Simulation summary

Q: What does DFT-r2SCAN give for the (01-12) surface of Cr2(CN2)3 (space group R-3c) (ending in N over C)?
A: The sphere-integrated magnetisation of the outermost chromium atoms is 2.44 μ_B.

Task: estimate the r2SCAN+U result for the (110) surface of K3FeO3 (space group C2/m) (ending in O over K).
Answer: sphere-integrated magnetisation of the outermost iron atoms 3.62 μ_B

Task: estimate the DFT-r2SCAN result for the (001) surface of GdTa3O9 (gadolinium tantalum oxide) (space group C2/m, monoclinic) (terminated by Gd over 2 O).
Answer: sphere-integrated magnetisation of the outermost gadolinium atoms 6.83 μ_B

Task: estimate the DFT-r2SCAN result for the (103) surface of CoPd2Pt2 intermetallic (space group I4/mmm, tetragonal) (terminated by Pd over Pt).
Answer: sphere-integrated magnetisation of the outermost platinum atoms 0.34 μ_B and sphere-integrated magnetisation of the outermost cobalt atoms 2.29 μ_B

Q: What does r2SCAN+U give for the (100) surface of ZnFeF4 (zinc iron fluoride) (space group Cmmm, orthorhombic) (terminated by F over ZnFeF2)?
A: The sphere-integrated magnetisation of the outermost iron atoms is 3.44 μ_B.

Q: What does DFT-r2SCAN give for the (103) surface of SrMn2As2 (strontium manganese arsenide) (space group I4/mmm, tetragonal) (terminated by Mn over As)?
A: The sphere-integrated magnetisation of the outermost manganese atoms is 4.07 μ_B.

Task: estimate the r2SCAN+U result for the (111) surface of CuCoF4 (space group Cmmm) (ending in 2 F over CuCo).
Answer: sphere-integrated magnetisation of the outermost cobalt atoms 2.56 μ_B and sphere-integrated magnetisation of the outermost copper atoms 0.75 μ_B

Task: estimate the r2SCAN+U result for the (22-1) surface of AgNi(CO3)2 (space group C2/c) (ending in O over O and 2 O).
Answer: sphere-integrated magnetisation of the outermost nickel atoms 1.71 μ_B and sphere-integrated magnetisation of the outermost silver atoms 0.30 μ_B

Task: estimate the DFT-r2SCAN result for the (102) surface of GdCu2Sn2 intermetallic (space group P4/nmm, tetragonal) (terminated by Cu over Gd).
Answer: sphere-integrated magnetisation of the outermost gadolinium atoms 7.11 μ_B

Task: estimate the r2SCAN+U result for the (010) surface of Rb2Ni(H2P2O7)2·2H2O (space group P-1) (ending in half a plane of O over H and O).
Answer: sphere-integrated magnetisation of the outermost nickel atoms 1.74 μ_B

Task: estimate the DFT-r2SCAN result for the (100) surface of EuSi6 (space group Cmcm) (ending in EuSi6 over EuSi6).
Answer: sphere-integrated magnetisation of the outermost europium atoms 6.85 μ_B

Task: estimate the DFT-r2SCAN result for the (101) surface of BaNd2CoS5 (space group I4/mcm) (ending in half a plane of S over Nd) (remark: 4f moments left out).
Answer: sphere-integrated magnetisation of the outermost cobalt atoms 2.24 μ_B